Calculated properties

r2SCAN+rVV10 run on orthorhombic Co₂LaCaSi₄ (Amm2, #38) finished: unit-cell volume = 274.7 Å³, number of formula units Z = 2
r2SCAN+U run on tetragonal CoBiO₃ finished: unit-cell volume (Z = 1) = 66.00 Å³
PBE run on Nb3Mo4 (C2/m) finished: unit-cell volume (Z = 2) = 233.6 Å³
r2SCAN+rVV10 run on FePSe (P21/c) finished: unit-cell volume (Z = 4) = 172.9 Å³